Q: What does crystal optics for second-harmonic generation (r2SCAN's bands, shifted to HSE06's gap) give for Rb<sub>2</sub>ZnTiO<sub>4</sub> (Cmc2<sub>1</sub>, no. 36) (wavelength: 1064)?
A: The walk-off of the best phase-matched direction at 1064 nm is 2.7 degrees, the birefringence at 1064 nm is 0.077 and the shortest phase-matched harmonic is 308 nm.